Computed values

Formula  Space group  Theory  Conventional cell volume (Z = 2) [Å³]  Volume per atom [Å³]
monoclinic FeCa2O4  #12  r2SCAN+U  195.7  13.98